First-principles data

With DFT-LDA, we obtain for rhombohedral Sc<sub>2</sub>GeS [R-3m] a unit cell volume (hexagonal axes) of 216.2 Å³ and a number of formula units Z of 3.
Calculations on Cl₄KTlV [I4mm] with r²SCAN+U+rVV10 yield a cell volume (14 atoms) of 374.8 Å³.
With r²SCAN, we obtain for cubic NbIrAgAl [F-43m] a unit cell volume (Z = 4) of 254.5 Å³.
Calculations on CsO₈P₂Ta [C2/m] with r²SCAN yield a volume of the unit cell (24 atoms) of 406.3 Å³.
With HSE06+D3, we obtain for hexagonal K<sub>7</sub>AsS<sub>2</sub> [P6<sub>3</sub>/mmc] a cell volume V (Z = 2) of 660.8 Å³.
Calculations on hexagonal Zr<sub>6</sub>BSb<sub>2</sub> [P-62m] with r²SCAN yield a unit-cell volume of 185.7 Å³ and a number of formula units Z of 1.
With r²SCAN+rVV10, we obtain for NaAlSnP2 [P3m1] a conventional cell volume of 123.0 Å³ and a number of atoms in the cell of 5.
With r²SCAN, we obtain for tetragonal W<sub>2</sub>Co<sub>6</sub>Al<sub>3</sub>Cu [I4mm] a volume of the unit cell (24 atoms) of 280.6 Å³.
Calculations on rhombohedral In<sub>2</sub>Ga<sub>3</sub>N<sub>3</sub>As<sub>2</sub> [R3m] with r²SCAN yield a unit cell volume (hexagonal axes) of 518.9 Å³ and a number of atoms in the cell of 30.
Calculations on orthorhombic NbTa<sub>3</sub>Si<sub>4</sub> [Pmmm] with GGA-PBEsol yield a volume of the unit cell (8 atoms) of 123.6 Å³.
Calculations on CoPd3Si8 [Cmmm] with GGA-PBEsol yield a unit-cell volume (24 atoms) of 356.6 Å³.
With vdW-DF, we obtain for orthorhombic NiSn<sub>4</sub> [Ccce] a unit cell volume (20 atoms) of 514.0 Å³.
With PET-OMAD-S (machine-learned potential), we obtain for tetragonal TiNbSi<sub>2</sub>As<sub>2</sub> [P4mm] a volume of the unit cell (Z = 1) of 93.62 Å³ and a volume per atom of 15.60 Å³.
Calculations on trigonal copper indium selenide [P3m1] with PET-OMAD-S (machine-learned potential) yield a volume of the unit cell (4 atoms) of 96.08 Å³.
With HSE, we obtain for monoclinic In<sub>2</sub>Ga<sub>3</sub>P<sub>4</sub>Sb [Cm] a unit cell volume of 480.7 Å³ and a number of formula units Z of 2.
Calculations on Ce4AuN4Br3 [Amm2] with r²SCAN yield a unit-cell volume (Z = 2) of 484.8 Å³ and a volume per atom of 20.20 Å³.